First-principles data

Formula & Symmetry & System & Theory & Result \\
\hline
In$_{4}$Al$_{4}$P$_{3}$As$_{5}$ & No. 8 & - & hybrid DFT (HSE06) & calculated band gap 1.7 eV \\
Rb$_{2}$NaTl$_{3}$Br$_{6}$ & No. 12 & - & r²SCAN+rVV10 & energy offset between the first and second valence bands 0.00 eV \\
LiMg$_{3}$(PO$_{4}$)(P$_{2}$O$_{7}$) & No. 62 & - & DFT (r2SCAN) & rigidity modulus 56.2 GPa; E 140 GPa; lateral contraction ratio ν 0.25; D$_{calc}$ 2.92 g/cm³; bulk modulus (K) 90.4 GPa; A$_{U}$ 0.23 \\
gallium monophosphide & - & nearest-neighbor Si$_{Ga}$–O$_{P}$ pair & hybrid DFT (HSE06) & (0/2+) level relative to the valence band maximum 0.91 eV; (0/2+) level's depth below the conduction band minimum 1.32 eV \\
chromium disulfide & No. 227 & - & DFT (r2SCAN) & 3d orbital population per Cr atom (occupied states) 4.8; band center ε_3d − E$_{F}$ of occupied Cr states -2.24 eV; 3p orbital population per S atom (occupied states) 4.4; band center ε_3p − E$_{F}$ of occupied S states -2.74 eV \\
ZnIrAsO$_{6}$ & No. 163 & - & DFT (r2SCAN) & intraband plasma frequency 0.51 eV; root-mean-square Fermi velocity 1.42 ×10⁵ m/s; product of resistivity and mean free path 285 ×10⁻¹⁶ Ω m²; minimum plasma frequency 0.09 eV; largest intraband plasma frequency 0.63 eV; product of resistivity and electron mean free path along the most favourable axis 193 ×10⁻¹⁶ Ω m² \\
Zr$_{2}$Cu$_{2}$Si$_{2}$AsP & No. 99 & - & DFT (r2SCAN) & bulk modulus B$_{0}$ 139 GPa \\
Sr3Al3N5 & P-1 & - & DFT (r2SCAN) & D$_{calc}$ 4.26 g/cm³; ΔE vs. competing phases -3 meV atom⁻¹; atomisation energy per atom 4.94 eV/atom \\